| Compound | Symmetry | System | Functional | Remark | Result | measured |
|---|---|---|---|---|---|---|
| Pt3Ca2Si | R-3m, No. 166 | - | r2SCAN | - | net magnetic moment 0.00 μB per atom | - |
| AlTaO4 | C2/m | - | PET-OMAD, quasi-harmonic to first order (on a structure that the potential relaxed and DFT didn't) | - | mean linear thermal expansion at 300 K by a learned potential 3.5 10⁻⁶/K; mean linear thermal expansion from 300 to 1000 K by a learned potential 4.9 10⁻⁶/K; mean Grüneisen parameter at 300 K by a learned potential 0.77 | - |
| Co2OF3 | P-3m1 | - | r2SCAN+rVV10 | - | formation energy -1.92 eV per atom | - |
| InCu2Sb | P-6m2 | - | PET-OMat-S (machine-learned potential) | - | lowest optical phonon at the zone centre (negative if imaginary) 107.7 cm⁻¹ | - |
| rock-salt silver chloride | - | - | LDA | - | mean electron effective mass 0.25 electron masses | electron mass = 0.41 m_e (polaron) |
| Sn2MgCaBa2 | P-4m2, No. 115 | - | r2SCAN | - | formation energy -0.76 eV per atom | - |
| Au2CaSr | Fm-3m, No. 225 | - | r2SCAN | - | net magnetic moment 0.00 μB per atom | - |
| FeCuLa2O6 | R-3, No. 148 | - | r2SCAN+U | - | formation energy -2.60 eV per atom | - |
| IrSbP | P21/c | - | r2SCAN | - | formation energy -0.64 eV per atom | - |
| BiSbSTe2 | - | sheet, two layers, parallel, Te over Te | HSE06@PBE | doubtful | electron affinity 4.07 eV | - |
| AuMn3N | Pm-3m, No. 221 | (1 0 0) surface plane | r2SCAN | - | surface energy 1.51 J/m² | - |
| PtLi2H2 | Immm, No. 71 | - | r2SCAN | - | density 7.12 g/cm³; energy above competing phases -27 meV/atom; cohesive energy 3.25 eV/atom; states at Fermi level 0.07 per eV per atom | - |